Calculated properties

crystal & symmetry & method & electron mass (in the ab plane) [m_e] & electron mass (along c) [m_e] \\
\hline
RbCaInCl$_6$ & #163 & r2SCAN+rVV10 & 0.96 & 1.5 \\